CaV(CO3)2 (R-3) (at 600 K) was studied in r²SCAN+U, where its median free path (heat carriers) equals 10 nm, its median speed (heat carriers) equals 3.6 km/s and its median lifetime (heat carriers) equals 2.3 ps. Ca2NiCuAs2 (P-6m2) was studied in DFT (r2SCAN), where its states at the Fermi level equals 0.38 per eV per atom. Ag4B9Se9 (P-1) was studied in r²SCAN shifted to the HSE06 gap, where its computed onset above band gap equals 0.46 eV, its onset of direct absorption at 10 per μm equals 3.08 eV, its direct absorption at 589 nm equals 0.64 per μm and its efficiency of an ideal solar cell 0.5 μm thick by direct absorption equals 14.5 %. Within r²SCAN shifted to the HSE06 gap, YBe3P3 (R-3) is found to have a computed onset above band gap of 0.91 eV, an onset of direct absorption at 10 per μm of 2.25 eV, a direct absorption at 589 nm of 6.5 per μm and an efficiency of an ideal solar cell 0.5 μm thick by direct absorption of 11.2 %.